Calculated properties

Calculations on Au2Pt3Ca8 (Cmmm) with r2SCAN yield an energy above hull (E_hull) of 61 meV per atom, a cohesive energy E_c of 3.90 eV atom⁻¹, a Fermi-level density of states of 0.39 per eV per atom, a γ_bare of 11.8 mJ/(mol K²), a calculated density of 6.15 g/cm³ and a formation enthalpy with spin-orbit coupling of -0.761 eV atom⁻¹.
With r2SCAN, we obtain for Sn2RhLa (Cmcm) an energy above hull (E_hull) of 0.0 meV per atom, a cohesive energy E_c of 4.82 eV atom⁻¹, a Fermi-level density of states of 0.45 per eV per atom, a γ_bare of 4.20 mJ/(mol K²), a calculated density of 8.17 g/cm³ and a formation enthalpy with spin-orbit coupling of -0.844 eV atom⁻¹.
Calculations on CuIn2PS2 (I-4m2) with r2SCAN yield a vibrational contribution to the entropy at 50 K of 28.2 J/(mol K), a vibrational contribution to the entropy at 100 K of 73.2 J/(mol K), a vibrational contribution to the entropy at 200 K of 146.4 J/(mol K), a vibrational contribution to the entropy at 298 K of 198.6 J/(mol K), a vibrational contribution to the entropy at 600 K of 298.2 J/(mol K) and a vibrational contribution to the entropy at 1000 K of 373.8 J/(mol K).
Calculations on AlLaSi (I4_1md) with PET-OMAD-S (machine-learned potential) yield a 298.15 K entropy of 94.80 J/(mol K).
With PBEsol+DMFT, we obtain for NiMg5 (P4/mmm) a Sommerfeld coefficient of 6.918 mJ/(mol K²).
With r2SCAN, we obtain for SrMgB2O5 (P21/c) a constant-volume heat capacity at 50 K of 20.7 J/(mol K), a constant-volume heat capacity at 100 K of 58.5 J/(mol K), a constant-volume heat capacity at 200 K of 109.8 J/(mol K), a constant-volume heat capacity at 298 K of 141.3 J/(mol K), a constant-volume heat capacity at 600 K of 189.0 J/(mol K) and a constant-volume heat capacity at 1000 K of 208.8 J/(mol K).
With PBEsol+DMFT, we obtain for PtNb (Pmma) a Sommerfeld coefficient of 3.988 mJ/(mol K²).
With PBEsol+DMFT, we obtain for Ti2ZrVGe2 (P-4m2) a Sommerfeld coefficient of 18.510 mJ/(mol K²).
Calculations on AgPd5Y2 (I4/mmm) with r2SCAN yield an energy above hull (E_hull) of 11 meV per atom, a cohesive energy E_c of 4.77 eV atom⁻¹, a Fermi-level density of states of 0.18 per eV per atom, a γ_bare of 3.44 mJ/(mol K²) and a calculated density of 9.73 g/cm³.
With r2SCAN, we obtain for LaIn2Ga (P4/mmm) an energy above hull (E_hull) of 92 meV per atom, a cohesive energy E_c of 3.43 eV atom⁻¹, a Fermi-level density of states of 0.53 per eV per atom, a γ_bare of 5.00 mJ/(mol K²) and a calculated density of 7.16 g/cm³.
With r2SCAN, we obtain for bulk Cu10Sn3 a (V_compound − V_elements)/V_elements of -8.57 %, a heat of formation of 2.46 kJ/mol, a signed distance to the convex hull of competing phases (negative if stable) of 32 kJ/mol, an elastic modulus of 135 GPa, a B_0 of 128 GPa and a modulus of rigidity of 51 GPa.
Calculations on Cr3Si-type SnMo3 with PBEsol+DMFT yield a Sommerfeld coefficient of 6.412 mJ/(mol K²).
With PBEsol+DMFT, we obtain for NiCo4RhIr2 (P4/mmm) a Sommerfeld coefficient of 49.704 mJ/(mol K²).
Calculations on ZnPd2Mg7 (P3m1) with r2SCAN yield an energy above hull (E_hull) of 105 meV per atom, a cohesive energy E_c of 2.43 eV atom⁻¹, a Fermi-level density of states of 0.36 per eV per atom, a γ_bare of 8.5 mJ/(mol K²) and a calculated density of 3.72 g/cm³.
With r2SCAN, we obtain for Hf2Ni2Ir4B (I4/mmm) an energy above hull (E_hull) of 0.0 meV per atom, a cohesive energy E_c of 7.10 eV atom⁻¹, a Fermi-level density of states of 0.41 per eV per atom, a γ_bare of 8.64 mJ/(mol K²), a calculated density of 16.82 g/cm³ and a formation enthalpy with spin-orbit coupling of -0.788 eV atom⁻¹.
Calculations on Ti4GaN3 (P6_3/mmc) with r2SCAN yield an energy above hull (E_hull) of 0.0 meV per atom, a cohesive energy E_c of 6.15 eV atom⁻¹, a Fermi-level density of states of 0.17 per eV per atom, a γ_bare of 3.28 mJ/(mol K²) and a calculated density of 5.64 g/cm³.
Calculations on AlCu3Ca2Ge4 (P-4m2) with r2SCAN yield an energy above hull (E_hull) of 11 meV per atom, a cohesive energy E_c of 3.92 eV atom⁻¹, a Fermi-level density of states of 0.22 per eV per atom, a γ_bare of 5.2 mJ/(mol K²) and a calculated density of 5.53 g/cm³.
Calculations on bismuth orthoniobate (BiNbO4) (P-1) with r2SCAN yield a vibrational contribution to the entropy at 50 K of 14.4 J/(mol K), a vibrational contribution to the entropy at 100 K of 42.0 J/(mol K), a vibrational contribution to the entropy at 200 K of 94.8 J/(mol K), a vibrational contribution to the entropy at 298 K of 138.6 J/(mol K), a vibrational contribution to the entropy at 600 K of 229.8 J/(mol K) and a vibrational contribution to the entropy at 1000 K of 303.0 J/(mol K). In experiments on BiNbO4 (phase not stated), the standard entropy is 147.9 J/(mol K) (298.15 K, low-temperature heat capacity).
Calculations on Bi2O3 (P212121) with a learned potential, harmonic, on a structure that the potential relaxed and DFT didn't yield an upper edge divided by lower edge of the lowest-frequency gap in the phonon spectrum computed with a machine-learning force field (1 without a gap) of 1.05, a ZPE (MLIP) of 43.6 meV per atom and a S_vib (298 K, MLIP) of 152.0 J/(mol K). When Bi2O3 (P21/c) is measured, the standard entropy is 151.5 J/(mol K) (298.15 K).
Calculations on In3AgP2Te2 (P-4m2) with r2SCAN+rVV10 yield a vibrational contribution to the entropy at 50 K of 62.4 J/(mol K), a vibrational contribution to the entropy at 100 K of 136.8 J/(mol K), a vibrational contribution to the entropy at 200 K of 245.6 J/(mol K), a vibrational contribution to the entropy at 298 K of 318.4 J/(mol K), a vibrational contribution to the entropy at 600 K of 453.6 J/(mol K) and a vibrational contribution to the entropy at 1000 K of 554.4 J/(mol K).
Calculations on Al3Ir4Mn (Pmmm) with r2SCAN yield an energy above hull (E_hull) of 6 meV per atom, a cohesive energy E_c of 6.22 eV atom⁻¹, a Fermi-level density of states of 0.22 per eV per atom, a γ_bare of 4.24 mJ/(mol K²), a calculated density of 13.85 g/cm³ and a formation enthalpy with spin-orbit coupling of -0.883 eV atom⁻¹.
With r2SCAN, we obtain for Mn3Hf2Si4 (P2_1/c) an energy above hull (E_hull) of 11 meV per atom, a cohesive energy E_c of 5.15 eV atom⁻¹, a Fermi-level density of states of 0.47 per eV per atom, a γ_bare of 9.90 mJ/(mol K²), a calculated density of 8.10 g/cm³ and a formation enthalpy with spin-orbit coupling of -0.583 eV atom⁻¹.
With r2SCAN, we obtain for LaYAu4 (P4/mmm) an energy above hull (E_hull) of 44 meV per atom, a cohesive energy E_c of 4.48 eV atom⁻¹, a Fermi-level density of states of 0.45 per eV per atom, a γ_bare of 6.42 mJ/(mol K²), a calculated density of 12.57 g/cm³ and a formation enthalpy with spin-orbit coupling of -0.857 eV atom⁻¹.
With PBEsol+DMFT, we obtain for RuRh (Pm-3m) (lattice fixed to that of RhAl) a Sommerfeld coefficient of 14.152 mJ/(mol K²).
With PET-OMAD-S (machine-learned potential), we obtain for In2NiPd (Fm-3m) a lowest optical phonon frequency at Γ (imaginary shown as negative) of 96.68 cm-1, a linear CTE α_avg (300 K) of 18.15 ppm/°C, an overall Grueneisen parameter (T = 300 K) of 2.784, a C_P(T = 300 K) of 101.32 J/(mol K) and a 298.15 K entropy of 168.64 J/(mol K).
Calculations on AlFe2Y2 (P4/mbm) with r2SCAN yield an energy above hull (E_hull) of 135 meV per atom, a cohesive energy E_c of 4.31 eV atom⁻¹, a Fermi-level density of states of 0.63 per eV per atom, a γ_bare of 7.40 mJ/(mol K²) and a calculated density of 5.21 g/cm³.
With r2SCAN, we obtain for GaZnIrMn (F-43m) an energy above hull (E_hull) of 24 meV per atom, a cohesive energy E_c of 4.03 eV atom⁻¹, a Fermi-level density of states of 0.30 per eV per atom, a γ_bare of 2.88 mJ/(mol K²), a calculated density of 11.45 g/cm³ and a formation enthalpy with spin-orbit coupling of -0.354 eV atom⁻¹.
With r2SCAN, we obtain for Ag5Cu2 (C2/m) an energy above hull (E_hull) of 64 meV per atom, a cohesive energy E_c of 3.10 eV atom⁻¹, a Fermi-level density of states of 0.27 per eV per atom, a γ_bare of 4.55 mJ/(mol K²) and a calculated density of 10.11 g/cm³.
With r2SCAN+rVV10, we obtain for TlCuOsBr6 (P312) an energy above hull (E_hull) of 98 meV per atom, a cohesive energy E_c of 3.04 eV atom⁻¹, a Fermi-level density of states of 0.35 per eV per atom, a γ_bare of 7.47 mJ/(mol K²), a calculated density of 5.82 g/cm³ and a formation enthalpy with spin-orbit coupling of -0.360 eV atom⁻¹.
Calculations on AlGa2Ta2 (C2/c) with r2SCAN yield an energy above hull (E_hull) of 80 meV per atom, a cohesive energy E_c of 5.29 eV atom⁻¹, a Fermi-level density of states of 0.41 per eV per atom, a γ_bare of 4.80 mJ/(mol K²), a calculated density of 11.13 g/cm³ and a formation enthalpy with spin-orbit coupling of -0.257 eV atom⁻¹.
With r2SCAN, we obtain for Al3GaSc2 (Fmmm) an energy above hull (E_hull) of 33 meV per atom, a cohesive energy E_c of 4.15 eV atom⁻¹, a Fermi-level density of states of 0.35 per eV per atom, a γ_bare of 4.92 mJ/(mol K²) and a calculated density of 3.71 g/cm³.
With r2SCAN+rVV10, we obtain for nickel hexathiohypodiphosphate (C2/m) a vibrational contribution to the entropy at 50 K of 0.18 k_B per atom, a vibrational contribution to the entropy at 100 K of 0.77 k_B per atom, a vibrational contribution to the entropy at 200 K of 1.98 k_B per atom, a vibrational contribution to the entropy at 298 K of 2.93 k_B per atom, a vibrational contribution to the entropy at 600 K of 4.85 k_B per atom and a vibrational contribution to the entropy at 1000 K of 6.34 k_B per atom.